| crystal | symmetry | case | theory | result | experiment |
|---|---|---|---|---|---|
| ordered GaP0.5As0.25Sb0.25 | Pm | neutral Ga vacancy (next to 3 P and 1 Sb), vs. pure elements, 32 atoms/cell | PET-OMat-S (machine-learned potential) | energy of formation 2.5 eV | - |
| Ag2GeHgSTe3 | Cm | - | HSE06 + spin-orbit coupling | Seebeck coefficient α (undoped, direction of maximum σ, T = 300 K) -290 uV/K; Seebeck coefficient α (undoped, direction of maximum σ, T = 600 K) -245 uV/K; Seebeck coefficient α (undoped, direction of maximum σ, T = 900 K) -220 uV/K; Seebeck coefficient α without doping (second most conductive axis, T = 300 K) -341 uV/K; Seebeck coefficient α without doping (second most conductive axis, T = 600 K) -267 uV/K; Seebeck coefficient α without doping (second most conductive axis, T = 900 K) -250 uV/K | - |
| B2 EuTe | - | - | HSE06 | theoretical bandgap 0.0 eV | EuTe (Fm-3m): band gap = 2.0 eV |
| hexagonal WSi2 | P6222 | -0.5% uniaxial strain along [1-100] | PBEsol | lowest Γ-point phonon frequency excluding acoustic modes (imaginary reported as negative) 155.0 cm⁻¹ | - |